| Compound | Symmetry | Case | Method | Remark | Result |
|---|---|---|---|---|---|
| film of ZrTe<sub>3</sub>(10-1) on NaMgF<sub>3</sub>(010) | - | - | r2SCAN+rVV10 with HSE06 band edges | this method failed a lab check: a barrier's change between two metals on one substrate | Schottky barrier to the conduction band 4.63 eV; Schottky barrier to the valence band 4.98 eV |
| Ga2HfBr6 | P-31m | - | HSE06 | - | calculated minimum direct band gap 2.99 eV; calculated SOC-corrected band gap 2.91 eV; calculated E<sub>g</sub>^dir (with SOC) 2.91 eV |
| C<sub>27</sub>H<sub>18</sub>Br<sub>2</sub> | C2 | - | r2SCAN+rVV10 | - | effective hole mass parallel to b 7.4 m_0; m* of holes at 7° from the c-axis 23 m_0 |
| RuAg<sub>2</sub>SrF<sub>8</sub> | P2/m | - | r2SCAN | - | F<sub>vib</sub>(50 K) 43 meV/atom; F<sub>vib</sub>(100 K) 39 meV/atom; F<sub>vib</sub>(200 K) 22 meV/atom; F<sub>vib</sub>(298 K) -5 meV/atom; F<sub>vib</sub>(600 K) -126 meV/atom; F<sub>vib</sub>(1000 K) -345 meV/atom |
| C4H5LiO2 | C2/c | (100) surface, ending in H over HC | r2SCAN+rVV10 | - | surface energy 0.09 J m-2 |
| Ba<sub>4</sub>Nb<sub>1.75</sub>Ta<sub>0.25</sub>O<sub>9</sub> | P6<sub>3</sub>/m | randomly substituted solid solution | HSE06 | - | calculated E<sub>g</sub> 5.19 eV |
| FeBaF<sub>5</sub> | P2<sub>1</sub>/c | - | r2SCAN+U | - | C44 15.0 GPa; C55 38.4 GPa; C66 14.0 GPa; C15 -5.3 GPa; C25 -6.4 GPa; C35 -12.0 GPa |
| ordered PbS<sub>0.25</sub>Se<sub>0.5</sub>Te<sub>0.25</sub> | I-42m | - | PBEsol | - | average volume per atom 39.5 Å^3/atom |
| Cu3NbTe2S2 | Cmm2 | - | r2SCAN | - | dominant Raman mode frequency 236 cm^-1; integrated intensity of the strongest Raman line as a percentage of the total 23; scattering efficiency of the strongest Raman line 2800 ×10⁻⁹ per cm per sr; differential Raman cross section per unit volume summed over all lines 12000 ×10⁻⁹ per cm per sr; ⟨ε<sub>∞</sub>⟩ 7.67 |
| GaLaCs<sub>2</sub>Cl<sub>6</sub> | Fm-3m | - | r2SCAN+rVV10 shifted to the HSE06 gap | - | refractive index in the long-wavelength limit 1.75; high-frequency dielectric constant 3.08; index of refraction n for 589 nm light 1.80; V-number 25; direct absorption onset at α = 1 μm⁻¹ 4.33 eV; calculated excess of the optical onset over the energy gap 0.17 eV |
| zinc blende ZnTe | F-43m | vacancy-mediated As diffusion on the Te sublattice, q = +1 | r2SCAN | - | migration barrier in all three dimensions 2.22 eV; highest solute-jump saddle-point energy E<sub>sp</sub> 2.22 eV |
| NaBr(100) grown on Y<sub>2</sub>O<sub>3</sub>(110) | - | - | r2SCAN+rVV10 with HSE06 band edges | - | valence band offset E<sub>v</sub>(film) − E<sub>v</sub>(substrate) -0.252 eV; conduction band offset E<sub>c</sub>(film) − E<sub>c</sub>(substrate) -0.592 eV |